formula, space group, system, theory, remark, result, observed
Ca2AgZn3, Cm, -, r²SCAN, "metallic, and in good metals electrons carry most of the heat", Pugh's ductility index (B/G) 2.37; v_l 4.01 km/s; transverse speed of sound 2.08 km/s; Debye sound velocity v_D 2.33 km/s; Debye temperature 251 K; minimum lattice thermal conductivity κ_min 0.59 W/mK, -
tetragonal Mn4Cu2Ga2N, "P4/mmm, no. 123", -, r²SCAN, -, bulk elastic modulus 101 GPa, -
monoclinic CoRh6Zn, "C2/m, no. 12", -, r²SCAN, -, electric field gradient V_zz at Co 3.61 ×10²¹ V/m²; EFG asymmetry parameter η at the Co site 0.10; Co quadrupolar coupling constant C_Q (absolute value) 36.7 MHz; highest nuclear quadrupole resonance frequency of cobalt 7.85 MHz; electric field gradient V_zz at Zn -0.16 ×10²¹ V/m²; EFG asymmetry parameter η at the Zn site 0.91, -
"I41md TaAs(101) on Fm-3m Li3Sb(110), fit 3", -, -, r²SCAN+rVV10, this method failed a lab check: work of separation, work of interfacial separation 1.28 J m⁻², -
blue bronze K3Mo10O30, -, -, HSE, -, Debye temperature 358 K, "K0.30MoO3 (alloy, C2/m): Debye temperature = 320 K (calorimetric, low-temperature specific heat)"
monoclinic NaHTe, "P21/m, no. 11", -, PET-OMat-S (machine-learned potential), -, lowest optical phonon frequency at Γ (imaginary shown as negative) -125.6 cm⁻¹, -
rhombohedral SrU(BO3)2, "R-3, no. 148", -, r²SCAN+U shifted to the HSE06 gap, -, refractive index extrapolated to infinite wavelength 1.76; ε_∞ 3.08; n at 589 nm 1.78; static electronic birefringence 0.070; double refraction for 589 nm light 0.075; Abbe number 47, -
CsRbTl2Cl4, P2/m, -, r²SCAN+rVV10, -, electric field gradient V_zz at Cs -2.17 ×10²¹ V/m²; EFG asymmetry parameter η at the Cs site 0.89; Cs quadrupolar coupling constant C_Q (absolute value) 0.180 MHz; highest nuclear quadrupole resonance frequency of cesium 0.035 MHz; electric field gradient V_zz at Rb -1.32 ×10²¹ V/m²; EFG asymmetry parameter η at the Rb site 0.63, -
hexagonal Pu2Co, "P-62m, no. 189", -, r²SCAN, doubtful: it relaxed to a cell whose proportions differ from the given one's by over 8%, DOS near E_F (about ±0.2 eV) 2.287 states/eV per atom; spin polarization around the Fermi energy 67.68 %; maximum local spin moment 4.933 Bohr magnetons, -
rhombohedral MnRuIrGa, "R3m, no. 160", -, PBEsol+DMFT, -, computed VBM–CBM gap 0.00 eV, -
monoclinic Y6C3Se2S, "C2/m, no. 12", "+1.5% (001) biaxial strain, out-of-plane dimension fixed", PET-MAD-S 1.6 (machine-learned potential), -, strain-induced change in total energy 6.211 meV atom⁻¹; avg. in-plane stress (+ = tension) 3.248 GPa, -
cubic Zn4B6O12Se, "I-43m, no. 217", conduction electrons, r²SCAN with spin–orbit coupling, -, thermopower at 900 K for a doping level of 1e+18 cm⁻³ -544 μV K⁻¹; thermopower at 900 K for a doping level of 1e+19 cm⁻³ -347 μV K⁻¹; thermopower at 900 K for a doping level of 1e+20 cm⁻³ -164 μV K⁻¹, -